Computed values

monoclinic CoAu₂Cu [C2/m] was studied in PET-OMat-S (machine-learned potential), where its ΔEf equals 0.20 eV/atom.
GaInP2 on GaInAs2 at −0.8% strain, cation first was studied in PBE (remark: positive if it keeps its carrier in the second material), where its valence-band discontinuity ΔEV equals 0.246 eV and its conduction-band offset ΔEc equals 0.558 eV.
tetragonal ThOsGe₃ [I4mm] was studied in r2SCAN meta-GGA, where its bulk elastic modulus equals 123 GPa.
trigonal Hf₂CN [P3̄m1] was studied in DFT (PBE), where its calculated energy band gap equals 0.00 eV.